{"compound": "Cu₂ZnSiTe₂Se₂", "space_group": "C2, #5", "method": "r²SCAN + SOC", "remark": "The undoped crystal's own electrons and holes change the coefficient by 10 μV/K or more up to 10¹⁸ per cm³ at 600 K and up to 10¹⁹ at 900 K, and the second set's often at heavier doping and lower temperature too. Those values, of which some even have their sign reversed, hang on the gap, and on giving electrons and holes the same relaxation time. r2SCAN usually makes a gap too narrow. HSE06 gives these bands a gap of 1.24 eV", "undoped Seebeck coefficient at 600 K in the density-of-states scattering model [uV/K]": -513, "undoped Seebeck coefficient at 900 K in the density-of-states scattering model [uV/K]": -345}
{"compound": "Ba₂CaPtO₆", "space_group": "Fm3̄m, #225", "method": "r2SCAN", "Fermi-level density of states [per eV per atom]": 0.31}
{"compound": "Rb₂GaSb₂", "space_group": "Pnma, #62", "method": "r²SCAN+rVV10", "a-axis hole effective mass [m_e]": 0.97, "m*h,∥c [m_e]": 4.4, "hole effective mass along [010] [m_e]": 9.5}
{"compound": "Fe3OF7", "space_group": "Cc", "method": "r²SCAN+U shifted to the HSE06 gap", "zero-frequency electronic refractive index": 1.62, "electronic part of the relative permittivity (εel)": 2.62, "optical constant n at 589 nm": 1.65, "static electronic birefringence": 0.101, "Δn(589 nm)": 0.114, "Abbe value": 23}
{"compound": "TaPd₈Au₂", "space_group": "C2/m, #12", "method": "r2SCAN", "450 nm reflectance [%]": 60, "550 nm reflectance [%]": 65, "633 nm reflectance [%]": 66, "650 nm reflectance [%]": 66}
{"compound": "Ga₂SnSe₄", "space_group": "Cccm, #66", "method": "r²SCAN+rVV10", "remark": "has imaginary modes; without LO-TO splitting", "highest phonon wavenumber at q = 0 (without LO–TO splitting) [cm^-1]": 290}
{"compound": "Mg₅PdAu₂In₂", "space_group": "P4/mbm, #127", "method": "r2SCAN", "electron occupation of the 5p subshell per indium atom": 2.8, "occupied In 5p band centre relative to EF [eV]": -2.87}
{"compound": "Zr₃TiPd₂", "space_group": "Cmmm, #65", "method": "r2SCAN", "electron occupation of the 4d subshell per zirconium atom": 3.0, "occupied Zr 4d band centre relative to EF [eV]": -1.92, "electron occupation of the 3d subshell per titanium atom": 2.9, "occupied Ti 3d band centre relative to EF [eV]": -1.09, "electron occupation of the 4d subshell per palladium atom": 9.2, "occupied Pd 4d band centre relative to EF [eV]": -3.80}
{"compound": "In₃AsS₂", "space_group": "Immm, #71", "method": "r2SCAN", "C11 [GPa]": 117, "C12 [GPa]": 41.7, "C13 [GPa]": 52.3, "C22 [GPa]": 122, "C23 [GPa]": 35.7, "C33 [GPa]": 103}
{"compound": "NH₄Co(HCO₂)Cl₂", "space_group": "C2/c, #15", "method": "r²SCAN+U+rVV10 and HSE06", "ε(0)": 6}
{"compound": "BaMg₃", "space_group": "Pmmm, #47", "method": "MS-PBEl", "heat of formation [eV per atom]": 0.0}
{"compound": "V₃Fe", "space_group": "Pm3̄n, #223", "system": "same cell size and shape as V₃Rh", "method": "SCAN", "spin polarization around the Fermi energy [%]": -27.47, "highest spin moment of any atom [μ_B]": 2.087}